According to r2SCAN meta-GGA, La2Ni3AuSi4 in P-4m2 has a resistivity–mean free path product along the worst axis of 26.2 ×10⁻¹⁶ Ω m².
At the r2SCAN meta-GGA level, Mo₄W₃V₄ in I4/mmm shows a resistivity–mean free path product along the worst axis of 12.3 ×10⁻¹⁶ Ω m².
At the r2SCAN meta-GGA level, Ti3NiRh2Ga3 in P-62m shows a resistivity–mean free path product along the worst axis of 170 ×10⁻¹⁶ Ω m².
At the r2SCAN meta-GGA level, Mn₂Nb in P6₃/mmc shows a resistivity–mean free path product along the worst axis of 26.4 ×10⁻¹⁶ Ω m².
At the r2SCAN meta-GGA level, Al₉Mn₃Sr in C2/m shows a resistivity–mean free path product along the worst axis of 29.3 ×10⁻¹⁶ Ω m².
According to r2SCAN meta-GGA, Pd₅ZrP in P4/mmm has a resistivity–mean free path product along the worst axis of 34.3 ×10⁻¹⁶ Ω m².
According to r2SCAN meta-GGA, V₂NbSi₆ in C222 has a resistivity–mean free path product along the worst axis of 20.3 ×10⁻¹⁶ Ω m².
According to r2SCAN meta-GGA, Au₃Ca₂As in Fmmm has a resistivity–mean free path product along the worst axis of 141 ×10⁻¹⁶ Ω m².
According to r2SCAN meta-GGA, YbZn₂P₂O₈ in P1̄ has a resistivity–mean free path product along the worst axis of 140 ×10⁻¹⁶ Ω m² and a spin polarization of the current of 30 %.
At the r2SCAN meta-GGA level, Hf2Zr13 in P-1 shows a resistivity–mean free path product along the worst axis of 24.6 ×10⁻¹⁶ Ω m².
According to r2SCAN meta-GGA, Au₄Ag₂Mg₂Ba₃ in P3̄m1 has a resistivity–mean free path product along the worst axis of 52.6 ×10⁻¹⁶ Ω m².
According to r2SCAN meta-GGA, SnCo₂Y₆ in Immm has a resistivity–mean free path product along the worst axis of 74.1 ×10⁻¹⁶ Ω m² and a spin polarization of the current of 35 %.
According to r2SCAN meta-GGA, In₂CuHf₆ in P6̄2m has a resistivity–mean free path product along the worst axis of 59.5 ×10⁻¹⁶ Ω m².
At the r2SCAN meta-GGA level, Zn₂Rh in Pnma shows a resistivity–mean free path product along the worst axis of 22.6 ×10⁻¹⁶ Ω m².
At the r2SCAN meta-GGA level, Zr4PdAg in Cmmm shows a resistivity–mean free path product along the worst axis of 24.0 ×10⁻¹⁶ Ω m².
According to r2SCAN meta-GGA, CuErSi in P6₃/mmc has a resistivity–mean free path product along the worst axis of 63.6 ×10⁻¹⁶ Ω m².